First-principles data

Formula  Symmetry  System  Functional  Remark  Result
B₂TaTi  Amm2, No. 38  -  r²SCAN  -  superconducting temperature at other mu star (0.10) 0.19 K; superconducting temperature at other mu star (0.16) 0.00 K
sinoite (N₂OSi₂)  -  O_N–Hᵢ pair  HSE  the host may rearrange around O_N–H_i(-2)  metastable transition level above valence band (-1/-2) 4.91 eV; metastable transition level below conduction band (-1/-2) 1.69 eV
Ni₀.₇₆₂Co₀.₂₃₈Si₂  Fm-3m, No. 225  random solid solution  r²SCAN  -  energy of formation -0.40 eV/atom
Ba₂Cu₂NpS₅  C2/m, No. 12  -  r²SCAN  -  quadrupole coupling size (Cu) 10.0 MHz; highest NQR line (Cu) 5.03 MHz